According to derived from DFT (r2SCAN), the mercury cadmium zinc sulfide Hg₂CdZnS₄ (space group I4̄2m, tetragonal) has a band gap of the r2SCAN run from which G0W0 starts of 0.80 eV.